r2SCAN predicts that Pb₄STe₃ in No. 12 (remark: without LO-TO splitting) has a highest Γ-point phonon frequency of 155 cm-1.
r2SCAN predicts that Ni₁₄CuSn in No. 38 has a volume of 11 Å^3/atom.
r2SCAN+U predicts that SrFe₂AmO₆ in No. 31 has a convex hull distance ΔE_hull of 43 meV/atom, a volumetric mass density of 7.56 g/cm^3 and a DFT+SOC formation energy of -2.462 eV atom⁻¹.
r2SCAN with HSE06 band edges predicts that Sn incorporated on the C sublattice (SnC) in 3C-SiC in No. 216 (optimal growth conditions for forming the defect) has a formation energy for EF in the middle of the band gap of 7.85 eV.
r2SCAN gives Rb₂RhCl₂F₄ in No. 139 a convex hull distance ΔE_hull of 18 meV/atom, an E_coh per atom of 3.56 eV atom⁻¹ and a volumetric mass density of 3.74 g/cm^3.
r2SCAN+U+rVV10 predicts that Cs₂VI₅Cl in No. 8 has a plasma frequency of 0.33 eV, a Fermi velocity vF (rms) of 0.94 ×10⁵ m/s, a ρλ of 493 ×10⁻¹⁶ Ω m², a minimum unscreened plasma frequency of 0.27 eV, an ωp,max of 0.39 eV and a resistivity–mean free path product along the best axis of 417 ×10⁻¹⁶ Ω m².
PBEsol gives SrLa₃Mg₄ in No. 139 a volume of 31 Å^3/atom.
r2SCAN predicts that Ti₃NbC₂P₂ in No. 156 has a Ti 3d contribution to N(EF) in states per eV per Ti atom of 0.61, a Nb 4d contribution to N(EF) in states per eV per Nb atom of 0.71, a C 2p contribution to N(EF) in states per eV per C atom of 0.081 and a P 3p contribution to N(EF) in states per eV per P atom of 0.16.
LDA gives ScCu2Al3 in P6/mmm a computed band-gap energy of 0.0 eV.
HSE06 gives MnGaO₃ in No. 62 a computed smallest direct gap of 2.82 eV.
HSE06 predicts that Ta₂Rh₂InSb in No. 122 has a computed band-gap energy of 1.3 eV.
r2SCAN predicts that Ca₂Ru₂GeSi in No. 99 has a mean atoms-in-molecules (AIM) charge on Ca of 1.35 e, a mean atoms-in-molecules (AIM) charge on Ru of -0.89 e, a mean atoms-in-molecules (AIM) charge on Ge of -0.69 e and a mean atoms-in-molecules (AIM) charge on Si of -0.22 e.